Calculated properties

With DFT-PBEsol, we obtain for calcium cadmium antimonide (Ca2CdSb2) (Cmc2_1) a ΔHf of -0.8 eV atom⁻¹.
With r²SCAN+U, we obtain for a disordered solid solution of LaVxTi1−xO3 (x = 0.75) (Pnma) a ΔHf of -3.4 eV atom⁻¹.
With MACE-MPA-0 (machine-learned potential), we obtain for the W-Nb compound WNb2 (P-1) a ΔHf of 0.0 eV atom⁻¹.
With DFT (r2SCAN), we obtain for Ga2IrRhMn2Ti2 (P-4m2) a ΔHf of -0.6 eV atom⁻¹.
Calculations on barium silver germanide (BaAgGe3) (I4mm) with hybrid DFT (HSE06) yield a ΔHf of -0.3 eV atom⁻¹.
With DFT (r2SCAN), we obtain for calcium copper scandium sulfide (CaCuScS3) (Pnma) a ΔHf of -1.8 eV atom⁻¹.
Calculations on ordered Ba2.5Sr0.5Au2 (C2/m) with DFT (r2SCAN) yield a ΔHf of -0.6 eV atom⁻¹.
Calculations on In3Te2Se2 (C2/m) with r²SCAN+rVV10 yield a ΔHf of -0.5 eV atom⁻¹.
Calculations on (NH4)3Zr2(SO4)F9·2H2O (C2/m) with r²SCAN+rVV10 yield a ΔHf of -1.8 eV atom⁻¹.
Calculations on barium yttrium zinc oxide (BaY2ZnO5) (Pnma) with DFT (r2SCAN) yield a ΔHf of -3.2 eV atom⁻¹.
Calculations on Mg2HfZr4TiN8 (I4/mmm) with DFT (r2SCAN) yield a ΔHf of -1.8 eV atom⁻¹.
Calculations on CrPd3Pt4 (I4/mmm) with DFT (r2SCAN) yield a ΔHf of -0.2 eV atom⁻¹.
As measured, LaNi (Cmcm) has a formation enthalpy of -49.6 kJ/mol (298 K, high temperature calorimetry). With r²SCANh, we obtain for the La-Ni compound LaNi (Cmcm) a ΔHf of -0.3 eV atom⁻¹.
With DFT (r2SCAN), we obtain for yttrium magnesium carbide (Y2MgC) (P6_3/mmc) a ΔHf of -0.3 eV atom⁻¹.
With r²SCAN+U, we obtain for Ba3Cu3Sc4O12 (I4/mcm) a ΔHf of -2.9 eV atom⁻¹.
With DFT (r2SCAN), we obtain for cobalt gallium germanide (Co3GaGe2) (P6/mmm) a ΔHf of -0.1 eV atom⁻¹.